DFT results

Crystal & Space group & Case & expt. & Theory & Remark & Result \\
\hline
orthorhombic Ta2Sb2S7 & Imm2 & - & - & r²SCAN+rVV10 & - & mean vibrational wavenumber of the Ta sublattice 135 cm-1; mean vibrational wavenumber of the Sb sublattice 111 cm-1; mean vibrational wavenumber of the S sublattice 273 cm-1 \\
Pb3Zr2TiO9 & P3m1 & (01-11) surface & - & DFT (r2SCAN) & perhaps lowered by a distortion & surface formation energy 1.0 J/m2 \\
orthorhombic CaGe3S4 & Cmcm & p-type transport & - & r²SCAN + SOC & The undoped crystal's own electrons and holes change the coefficient by 10 μV/K or more up to 10¹⁸ per cm³ at 900 K, and the second set's often at heavier doping and lower temperature too. Those values hang on the gap, and on giving electrons and holes the same relaxation time. r2SCAN usually makes a gap too narrow. HSE06 gives these bands a gap of 1.10 eV & peak thermoelectric power factor per relaxation time at room temperature 3.3 ×10¹⁰ W/(m K² s); peak thermoelectric power factor per relaxation time at 600 K 14 ×10¹⁰ W/(m K² s); peak thermoelectric power factor per relaxation time at 900 K 29 ×10¹⁰ W/(m K² s) \\
orthorhombic strontium palladium gold silicide Sr3Pd2Au2Si4 & Immm & - & - & DFT (r2SCAN) & - & Re(ε) at 633 nm -6.0; dielectric loss factor ε″ at 633 nm wavelength 9.8 \\
Ca2NiTeO6 & P21/c & - & - & r²SCAN+U & - & F_vib including zero-point energy at 50 K 66 meV per atom; F_vib including zero-point energy at 100 K 64 meV per atom; F_vib including zero-point energy at 200 K 56 meV per atom; F_vib including zero-point energy at 298 K 40 meV per atom; F_vib including zero-point energy at 600 K -44 meV per atom; F_vib including zero-point energy at 1000 K -211 meV per atom \\
CsRb2GaF6 & P-1 & - & - & DFT-PBEsol & doubtful & hole eff. mass (directional harmonic avg.) 4.169 m_e \\
orthorhombic barium copper fluoride Ba2CuF6 & Cmce & - & - & r²SCAN+U & - & K0 60 GPa \\
tetragonal actinium oxychloride (AcOCl) & P4/nmm & n-type conduction & - & r²SCAN + SOC & - & peak thermoelectric power factor per relaxation time at room temperature 3.2 ×10¹⁰ W/(m K² s); peak thermoelectric power factor per relaxation time at 600 K 8.8 ×10¹⁰ W/(m K² s); peak thermoelectric power factor per relaxation time at 900 K 16 ×10¹⁰ W/(m K² s) \\
intermetallic ScRuIn & - & (10-10)-oriented slab, with a thickness of about 11 Å, orientation given in the ordered crystal's own axes & - & DFT (r2SCAN) & - & D(E) averaged from about 0.2 eV below to about 0.2 eV above EF 0.707 states/eV per atom \\
hexagonal Nb3Se4(10-10) on tetragonal MgSb2O6(001) & - & - & - & r²SCAN+rVV10 & this method failed a lab check: work of separation & work of interfacial separation 2.26 J/m2 \\
Mg3Ir3Si8 & F-43m & - & - & DFT (r2SCAN) & - & per-axis rms displacement of Mg atoms from equilibrium at 0 K 0.061 Å; per-axis rms displacement of Ir atoms from equilibrium at 0 K 0.027 Å; per-axis rms displacement of Si atoms from equilibrium at 0 K 0.048 Å \\
NaLuTe2 & R-3m & - & - & r²SCAN+rVV10 & - & me* 0.45 m_e \\
orthorhombic barium indium selenide BaIn2Se4 & Fddd & Sn replacing In, Wyck. 32h, x/a = 0.12, y/b = 0.26, z/c = 0.75 & - & r²SCAN+rVV10 with HSE06 band edges & - & no. of unpaired e⁻ (charge +1) 0.00; no. of unpaired e⁻ (charge 0) 1; no. of unpaired e⁻ (charge -1) 0.00 \\
tetragonal Sn3SeTe2 & I4/mmm & - & - & AM05 & doubtful: it includes the strain energy of another functional's geometry & ΔEf -0.3 eV per atom \\
monoclinic intermetallic VCrAl & C2/m & - & - & DFT (r2SCAN) & - & Vzz(V) 3.07 ×10²¹ V/m²; vanadium electric field gradient (EFG) asymmetry parameter 0.28; modulus of the vanadium nuclear quadrupole coupling e²Qq/h 3.86 MHz; highest NQR transition frequency for V 0.820 MHz; Vzz(Cr) -3.59 ×10²¹ V/m²; chromium electric field gradient (EFG) asymmetry parameter 0.50 \\
rhombohedral intermetallic MgPd3Sn3 & R-3 & - & - & DFT (r2SCAN) & - & DOS at EF 0.25 per eV per atom \\
tetragonal barium tin antimonide Ba4SnSb & I41/amd & - & - & DFT (r2SCAN) & - & Sb 5s electron count per atom (filled states) 1.8; occupied Sb 5s band centre relative to EF -9.03 eV; Sb 5p electron count per atom (filled states) 4.9; occupied Sb 5p band centre relative to EF -2.31 eV \\
orthorhombic potassium silver fluoride K2AgF3 & Immm & - & - & DFT (r2SCAN) & - & ΔEf -2.3 eV per atom \\
orthorhombic yttrium magnesium indium telluride YMgInTe3 & Cmcm & - & - & r²SCAN+rVV10 & elastically unstable & elastic modulus c11 58.7 GPa; elastic modulus c12 20.5 GPa; elastic modulus c13 15.6 GPa; elastic modulus c22 35.5 GPa; elastic modulus c23 11.2 GPa; elastic modulus c33 60.7 GPa \\
orthorhombic uranium iron boride UFeB4 & Pbam & - & - & DFT (r2SCAN) & - & electronic density of states N(EF) with SO coupling 0.57 per eV per atom \\
hexagonal PrErH2Cl4 & P-6m2 & S replacing Cl, Wyckoff position 2h (1/3, 2/3, 0.37), in equilibrium with the host's decomposition products & - & r²SCAN+rVV10 with HSE06 band edges & - & defect formation energy E^f for a mid-gap Fermi level 1.88 eV \\
tetragonal CdZnGe2P4 & I-4 & C replacing P, at the chemical potential limit most favorable to the defect & - & r²SCAN with HSE06 band edges & - & defect formation energy of the +1 charge state for EF at the valence band edge 3.22 eV; defect formation energy of the 0 charge state for EF at the valence band edge 3.02 eV; defect formation energy of the -1 charge state for EF at the valence band edge 3.05 eV \\
rhombohedral CdSiF6 & R-3 & - & - & DFT (r2SCAN) & - & ΔEf -3.1 eV per atom \\
NiCo3Al4 & P4/mmm & - & - & MS-B86bl & - & ΔEf -0.6 eV per atom \\
orthorhombic silver chromate & - & - & formation enthalpy = -712.1 kJ/mol, or -1.054 eV/atom (298 K) & vdW-DF-cx & - & ΔEf -1.1 eV per atom \\
rhombohedral intermetallic Ca2NiGa & R3m & - & - & DFT (r2SCAN) & - & relative increase in electrical resistivity with temperature at room temperature 0.35 % per K; 77 K resistivity 4.8 μΩ-cm; ρ_wire (8 nm, 300 K, best of three axes) 38 μΩ-cm; current-weighted carrier mean free path ℓ (300 K) 6.2 nm; Drude relaxation time at room temperature 9.7 fs; electronic thermal conductivity LσT at room temperature (Wiedemann–Franz) 30 W/m·K \\
monoclinic cobalt barium iodide CoBa2I6 & C2/m & - & - & r²SCAN+rVV10 & - & magnetic moment 0.3 μB/atom \\
rhombohedral thallium gadolinium telluride TlGdTe2 & R-3m & - & density = 7.26 g/cm³ (α-NaFeO2 type, X-ray density) & r²SCAN+rVV10 & - & E_hull 0.0 meV per atom; cohesive energy 4.13 eV per atom; mass density 7.40 g/cm^3; formation energy per atom including spin-orbit coupling -1.180 eV per atom \\
Ba2PuNbO6 & C2/m & - & - & r²SCAN+U & - & E_hull 0.0 meV per atom; mass density 7.46 g/cm^3 \\
Y3HgSe2 & Immm & - & - & Eliashberg theory (on r²SCAN's linear response, with PBEsol's spin-orbit correction) & - & r2SCAN electronic specific heat coefficient γ, including any spin-orbit correction 7.04 mJ/(mol K²); anisotropic Migdal–Eliashberg critical temperature Tc (r²SCAN, SOC-corrected where applicable) 0.0 K; EPC constant λ 0.26; Tc from the isotropic Eliashberg equations using r2SCAN with any SOC correction applied 0.0 K; λ⟨ω²⟩ (r2SCAN, with any SOC correction) 54 meV²; r2SCAN logarithmically averaged phonon energy ħω_log, with the spin-orbit coupling correction if any 11.8 meV \\
Sc3Rh4Cu & R-3m & (0001) surface, ending in half a plane of Rh over Sc & - & DFT (r2SCAN) & - & workfunction 3.7 eV \\
trigonal CdSn2Se2Te & P3m1 & (0001) biaxial strain, ε∥ = +3%, ε⊥ = 0 & - & PET-MAD-S 1.6 (machine-learned potential) & - & elastic strain energy 14.34 meV per atom; average in-plane normal stress (+ tensile, − compressive) 2.554 GPa \\